crystal  symmetry  functional  remark  result
AsK3Se11Ta2  Cc  r2SCAN-L  -  conventional cell volume (68 atoms) 1952 Å³; volume per atom 28.71 Å³
Nb2O5Sr  I-4m2  DFT (r2SCAN)  -  conventional cell volume (Z = 4) 398.4 Å³
Fe7Ga3  C2/m  DFT (r2SCAN)  -  conventional cell volume (20 atoms) 246.1 Å³; volume per atom 12.31 Å³
Nb2Pt3S8  Pbam  DFT (r2SCAN)  -  conventional cell volume 536.9 Å³; number of atoms in the cell 26
BBeNbO  Cm  DFT (PBE)  -  conventional cell volume 333.1 Å³; number of formula units Z 8
MgSe2Sn  Pmc2_1  DFT (PBEsol)  -  conventional cell volume 238.5 Å³; number of atoms in the cell 8
BCrFe  Ima2  DFT (r2SCAN)  -  conventional cell volume 109.9 Å³; number of formula units Z 4
cubic Laves phase LaPt2  -  PET-MAD-S 1.6 (machine-learned potential)  -  conventional cell volume 480.7 Å³; number of formula units Z 8; volume per atom 20.03 Å³
KPd6Se2  P4/mmm  DFT (r2SCAN)  -  conventional cell volume (Z = 1) 171.3 Å³; volume per atom 19.03 Å³
chalcopyrite ZnGeAs2  I-42d  DFT (PBEsol)  -  conventional cell volume (16 atoms) 357.8 Å³
BrLuMoO4  P-1  optB88-vdW  -  conventional cell volume (14 atoms) 243.7 Å³; volume per atom 17.41 Å³
Cl8InTa  P2  PET-OMat-S+D3(BJ) (machine-learned potential)  -  conventional cell volume (10 atoms) 278.8 Å³; volume per atom 27.88 Å³
ordered In0.25Ga0.75N  P-43m  DFT-LDA  -  conventional cell volume (8 atoms) 98.32 Å³
La3Sb5Ti  P6_3/mcm  DFT (r2SCAN)  -  conventional cell volume 505.6 Å³; number of formula units Z 2; volume per atom 28.09 Å³
LaO2  C2/m  PET-OMAD-S+D3(BJ) (machine-learned potential)  doubtful: it relaxed to a cell whose proportions differ from the given one's by over 8%  conventional cell volume (12 atoms) 191.1 Å³
Fe2TaW  Fm-3m  SevenNet-l3i5 (machine-learned potential)  -  conventional cell volume 223.9 Å³; number of atoms in the cell 16
AsLa2O2PPt2  P4mm  MACE-MPA-0 (machine-learned potential)  -  conventional cell volume 143.7 Å³; number of formula units Z 1; volume per atom 17.96 Å³
BeMgPbSnTe4  P2/m  PET-MAD-S 1.6 (machine-learned potential)  -  conventional cell volume (8 atoms) 223.4 Å³
AlLiO6Sn2  R3  rigid-ion Morse (force field)  -  conventional cell volume (hexagonal axes) 317.8 Å³; number of formula units Z 3; volume per atom 10.59 Å³
AuCsKSb  Ama2  MACE-MPA-0 (machine-learned potential)  -  conventional cell volume (16 atoms) 631.7 Å³
half-Heusler NiSiTi  -  DFT (PBE)  -  conventional cell volume (Z = 4) 173.3 Å³
α-aluminum(III) oxide  R-3c  rigid-ion Morse (force field)  -  conventional cell volume (hexagonal axes) 250.1 Å³; number of formula units Z 6
Cu2NiSn  Pm  rSCAN  -  conventional cell volume (8 atoms) 107.5 Å³
IrSi (iridium monosilicide)  P2_13  DFT (PBEsol)  -  conventional cell volume 105.8 Å³; number of formula units Z 4